Simulation summary

Compound	Method	Remark	Vibrational specific heat (harmonic, T = 500 K) [kJ/(kg K)]	Vibrational specific heat (harmonic, T = 600 K) [kJ/(kg K)]
amorphous Nb32Ba9Te59 oxide	r2SCAN+rVV10	a learned potential made the glass	0.457	0.472